Calculated properties

Crystal, Space group, Method, Remark, Result
monoclinic RuLuSr2O6, #14, DFT-r2SCAN, -, volume of the conventional unit cell (Z = 2) 267.8 Å³
cubic Ga17Cs6Ge4As13, #216, r²SCAN+rVV10, -, unit cell volume 3891 Å³; number of atoms in the cell 160
tetragonal PtPd2AgS4, #84, DFT-r2SCAN, -, volume of the conventional unit cell 294.7 Å³; number of formula units Z 2
orthorhombic Mn5CrTi6, #65, DFT-r2SCAN, doubtful, unit cell volume (Z = 2) 339.4 Å³
rhombohedral Sn2Ni2TiSc, #160, r²SCAN+rVV10, -, "volume of the unit cell (hexagonal axes, 18 atoms) 323.8 Å³; volume per atom 17.99 Å³"
hexagonal titanium dioxide, #194, rigid-ion Morse (force field), -, unit cell volume 279.3 Å³; number of atoms in the cell 12
rhombohedral TaNi2LuO6, #146, DFT-PBEsol, -, volume of the unit cell (hexagonal axes) 329.6 Å³; number of formula units Z 3
willemite-II silicon nitride, #220, PET-OMAD-S (machine-learned potential), -, cell volume 269.4 Å³; number of atoms in the cell 28
hexagonal Ag2B, #194, DFT-HSE06, -, unit cell volume 85.89 Å³; number of atoms in the cell 6
NH4At, P-43m, DFT-PBEsol, -, unit cell volume (6 atoms) 82.34 Å³; volume per atom 13.72 Å³
cubic CuZn2As, #225, DFT-r2SCAN, -, volume of the unit cell 244.9 Å³; number of atoms in the cell 16; volume per atom 15.31 Å³
rhombohedral ordered Ge0.2Si0.8C, #160, GFN1-xTB (tight binding), -, "unit cell volume (hexagonal axes, 30 atoms) 344.4 Å³"
tetragonal MoCs2Cl4, #123, DFT-HSE06, -, unit cell volume 279.6 Å³; number of atoms in the cell 7
rhombohedral Ag3CuMg5Dy, #160, DFT-r2SCAN, -, "unit cell volume (hexagonal axes, 30 atoms) 579.6 Å³"
HfTi3O8, C222, SevenNet-0+D3(BJ) (machine-learned potential), -, volume of the conventional unit cell 292.0 Å³; number of formula units Z 2
Pb2HfTiO6, I4mm, r²SCAN+SOC, -, unit cell volume (20 atoms) 267.8 Å³
nickel orthosilicate spinel, -, DFT-PBEsol, -, volume of the unit cell (Z = 8) 516.1 Å³; volume per atom 9.217 Å³
cubic PbNiTh, #216, DFT-r2SCAN, -, volume of the conventional unit cell 290.9 Å³; number of atoms in the cell 12
MgSnZn2O4, C2/m, SevenNet-l3i5 (machine-learned potential), -, cell volume V 193.7 Å³; number of atoms in the cell 16
hexagonal BeKAs, #187, HSEsol, -, unit cell volume 66.42 Å³; number of atoms in the cell 3
monoclinic Sn2HfS6, #12, DFT (LDA), -, volume of the conventional unit cell 388.3 Å³; number of atoms in the cell 18
monoclinic PbSiO4, #13, PET-OMat-S (machine-learned potential), -, unit-cell volume (Z = 2) 131.1 Å³
Ba2Cu3O5, Cmmm, MACE-MPA-0 (machine-learned potential), -, unit cell volume (20 atoms) 310.7 Å³
monoclinic CaCsAsS4, #11, r²SCAN+rVV10, -, cell volume V 390.5 Å³; number of atoms in the cell 14
CsCNSe, Pnma, MACE-MPA-0 (machine-learned potential), -, volume of the unit cell (16 atoms) 503.3 Å³
rhombohedral InAuTe2, #166, r²SCAN+SOC, -, "cell volume (hexagonal axes, 12 atoms) 319.4 Å³"
hexagonal silica, #182, SevenNet-0 (machine-learned potential), -, volume of the conventional unit cell 195.2 Å³; number of atoms in the cell 12
Ca2LaIn, P4/mmm, DFT-r2SCAN, -, unit cell volume 133.0 Å³; number of atoms in the cell 4
monoclinic UAg3S4, #13, DFT-r2SCAN, -, unit-cell volume 326.1 Å³; number of atoms in the cell 16; volume per atom 20.38 Å³
15R-zinc sulfide, -, DFT-PBEsol, -, "unit cell volume (hexagonal axes, Z = 15) 577.4 Å³"
orthorhombic HfCuRbS3, #63, DFT-r2SCAN, -, unit cell volume (24 atoms) 538.3 Å³; volume per atom 22.43 Å³
tetragonal Nb2ZrHfO8, #121, DFT-PBEsol, -, cell volume V 254.6 Å³; number of formula units Z 2